DFT results

rhombohedral titanium aluminum carbide (Ti2AlC) in R3m by r2SCAN+D3(BJ) → volume of the conventional unit cell (hexagonal axes) 163.7 Å³, number of atoms in the cell 12
cubic magnesium titanium oxide (Mg6TiO8) in Fm-3m by r²SCAN → unit-cell volume 595.4 Å³, number of atoms in the cell 60, volume per atom 9.923 Å³